Computed values

* 4H-SnSe₂, nanosheet, layer count 1: RPBE+D3 cleavage energy Ecl 0.3 J m-2
* 1T-TaTe2 (space group P-3m1): r²SCAN+rVV10 α_sol (flat surface) 57 %, localised surface plasmon Q factor (−ε1/ε2) for 633 nm light 0.00, 633 nm reflectivity 38 %
* Ca2 P2 Sr1 (space group P3̄m1): r²SCANh net magnetization 0.0 μ_B/atom
* diamond cubic Si (space group Fd-3m), at 8 GPa: PBEsol cell parameter a 5.301 Å, crystal density 2.504 g/cm^3, average nearest-neighbor distance ⟨dNN⟩ 2.296 Å, minimum first-shell coordination distance d_min of Si 2.296 Å, distance from Si to its farthest first-shell neighbor 2.296 Å, volume change -7.046 %; vs experiment: Si (cubic, Fd-3m) at ambient pressure: density 2.33 g/cm³ (298 K); Si (diamond cubic, Fd-3m) at ambient pressure: a = 5.431 Å (300 K)
* triclinic Mg₂B₂O₅, gap: G0W0: the Bethe-Salpeter equation (on r²SCAN's bands) Bethe-Salpeter binding energy Eb of the first singlet exciton 1.516 eV, energy of the first bright exciton relative to the lowest singlet exciton 559 meV, offset above S1 of the lowest singlet exciton that is not optically dark 4 meV, total oscillator strength of the lowest bright exciton 0.68 per nm³, first bright exciton's oscillator strength in its most strongly absorbed polarisation 2.0 per nm³, singlet–triplet energy gap ΔEST 199.7 meV
* As3 Ca2 Mn2 Sb1 (space group Imm2): r²SCAN+rVV10 crystal density 5.07 g/cm^3, energy relative to the most stable decomposition products 21 meV atom⁻¹, energy of cohesion 3.79 eV/atom
* As2 Cd1 O6(112̄0) surface (space group P3̄1m), d_slab = 9.8 Å: HSE06@PBE surface ionization energy 8.9 eV
* As2 Fe1 Mn1 (space group C2/m): r2SCAN net magnetization 1.4 μ_B/atom
* Cs1 P1 Pb1 S4 (space group Pnma): r²SCAN+rVV10 ΔHf -0.9 eV/atom
* Br2 Cl1 F1 Hg2 (space group Cm): r²SCAN+rVV10, averaged at 300 K ⟨mh*⟩ 2.50 m₀
* Al1 Mn1 O5 Sr2 (space group Pmc2₁): r2SCAN calculated bandgap 1.2 eV
* CdI2-type HfS₂, nanosheet, 2-layer-thick film: PET-OMat-S+D3(BJ) (machine-learned potential) cleavage energy Ecl 0.4 J m-2
* YP2O6F (space group Cmcm): r2SCAN (remark: without LO-TO splitting) top zone-centre optical mode 1322 cm^-1
* Ge1 Li2 Sn1 (space group I4/mmm): r2SCAN ρ(300 K) for 8 nm × 8 nm wire from r2SCAN 18.3 μΩ-cm
* Ca impurity in 400-nm-thick Ga₁₈In₁₈N₃₆ with a doping concentration of 3 × 10¹⁶ cm⁻³: VASP (PBE+U) trap energy ET − EV 0.5029 eV, voltage at open circuit 1.30 V, dark current density (log10) -20.1 A/cm²
* rock-salt SrO (space group Fm3̄m): PBE calculated minimum direct band gap 3.422 eV; vs experiment: smallest direct gap 5.79 eV (NaCl type, single crystal, 2 K, direct gap at X point)
* CdInBr3 (space group Pnma): r²SCAN+rVV10 average volume per atom 29 A^3/atom
* antifluorite Li₂S, pressurized to 3 GPa: PET-OMAD-S (machine-learned potential) mean κ_lat (T = 300 K) 18.48 W/(m·K), lattice thermal conductivity (κxx + κyy + κzz)/3 at 300 K with one isotope per element 19.41 W/(m·K)
* Li1 S2 Sb1 (space group C2/c): r2SCAN crystal density 3.71 g/cm^3, energy relative to the most stable decomposition products 15 meV atom⁻¹, energy of cohesion 3.28 eV/atom
* Ni2 Si2 Ti1 (space group I4/mmm): r²SCAN+rVV10 (remark: the magnetic order is undecided) largest site-resolved magnetic moment 0.13 Bohr magnetons, net magnetization 0.07 T, absolute DOS spin polarization at EF 15 %, magnetic energy difference ΔE = E_other − EFM (lowest-energy other order) 1 meV per magnetic atom
* Fe1 O3 Rb2 (space group Ama2): r²SCAN+U average volume per atom 19 A^3/atom
* Ca1 Cu4 P2 (space group R3̄m): HSE06 net magnetization 0.0 μ_B/atom
* ZnGeN2 (space group R-3m), -1.2% biaxial strain in the (0001) plane: PBEsol harmonic average of the effective mass of holes over crystal directions 0.614 m₀, G_VRH 110.6 GPa, Hill-averaged Young's modulus 286.9 GPa, elastic stiffness coefficient c11 489.1 GPa, elastic stiffness coefficient c12 142.8 GPa
* O4 S1 Zn1 (space group I4̄): r²SCAN, with polar phonons by Feynman's polaron phonon-renormalised electron mass (Fröhlich polaron) 1.022 m₀